Compound, Space group, Theory, Result
Mg4PdPt4, #139, r2SCAN, conventional cell volume 277.9 Å³; number of atoms in the cell 18
Cs2BiF6, P-3m1, r2SCAN, unit-cell volume 183.9 Å³; number of atoms in the cell 9
YFe, #62, PBEsol, cell volume V 158.4 Å³; number of formula units Z 4
ZnCrTiSe3S, #25, r2SCAN+rVV10, unit cell volume (28 atoms) 565.3 Å³
C14H10N2O2, P-1, r2SCAN+rVV10, unit cell volume (56 atoms) 521.4 Å³
Zn3CdSSeTe2, #25, Stillinger-Weber (force field), conventional cell volume 208.4 Å³; number of atoms in the cell 8; volume per atom 26.05 Å³
MgCo2, #227, MACE-MPA-0 (machine-learned potential), unit cell volume (24 atoms) 323.3 Å³
SrMgPd2Zn2, #164, PET-OMat-S (machine-learned potential), conventional cell volume (6 atoms) 124.0 Å³; volume per atom 20.66 Å³
Y2Pd9Cu, P4/mmm, r2SCAN, unit cell volume 194.5 Å³; number of atoms in the cell 12; volume per atom 16.21 Å³
MgSc2O4, #74, PBEsol, unit-cell volume (Z = 4) 326.9 Å³; volume per atom 11.67 Å³
InGaSe2, #164, MACE-MPA-0+D3(BJ) (machine-learned potential), unit cell volume 220.4 Å³; number of formula units Z 2; volume per atom 27.55 Å³
Mg2Co3O8, #12, r2SCAN, unit cell volume (26 atoms) 250.2 Å³
Ir3Rh, #139, MACE-MPA-0 (machine-learned potential), conventional cell volume (16 atoms) 228.4 Å³
Al4Ga8C3, #5, SevenNet-l3i5 (machine-learned potential), unit cell volume (Z = 2) 582.7 Å³
Ta4Ru2C3N3, #189, PBEsol, unit cell volume (Z = 1) 126.0 Å³
Mg3GeTe, P3m1, r2SCAN+rVV10, cell volume V (5 atoms) 123.8 Å³
RuAlO3, #148, PBEsol, unit cell volume (hexagonal axes) 287.4 Å³; number of atoms in the cell 30; volume per atom 9.579 Å³
ZnCd3Se4, P-43m, r2SCAN, unit cell volume (8 atoms) 217.0 Å³
Au5Zn, #10, r2SCAN, unit-cell volume (Z = 1) 101.9 Å³; volume per atom 16.98 Å³
Ni2GeSi, #26, PET-OMat-S (machine-learned potential), conventional cell volume (8 atoms) 103.1 Å³
Fe3Pd2Ni, #74, r2SCAN, unit cell volume (Z = 4) 309.4 Å³
FeSi26C27, #216, r2SCAN, volume of the unit cell (216 atoms) 2244 Å³; volume per atom 10.39 Å³
copper(I) hexafluoroantimonate, #225, SCAN+rVV10, unit-cell volume 512.0 Å³; number of formula units Z 4
Sr2ZnAl4Si3, P-4m2, r2SCAN, unit cell volume 205.9 Å³; number of atoms in the cell 10; volume per atom 20.59 Å³